[r²SCAN+rVV10] Rb3Sb2Br9 [P-3m1]: net moment per formula unit = 0.00 μB
[r²SCAN+U+rVV10] trigonal VBr2 [P-3m1]: magnetic moment per formula unit = 0.00 μB
[r²SCANh] NaCu2NbS4 [Ama2]: magnetic moment = 0.00 μB per formula unit
[r²SCAN+U] monoclinic V2Ti2CrO8 [Pc]: total magnetic moment = 1.00 μB per formula unit
[r²SCAN+rVV10] BPSe2S2 [P-4]: net moment per formula unit = 0.00 μB
[DFT (r2SCAN)] orthorhombic Ni2MgSi2 [Cmcm]: magnetic moment = 0.00 μB per formula unit
[TM] Mn5Te6 [R-3] (remark: another spin order may be lower): magnetic moment per formula unit = 17.84 μB
[DFT (r2SCAN)] monoclinic CdMg5O6 [C2/m]: magnetic moment per formula unit = 0.00 μB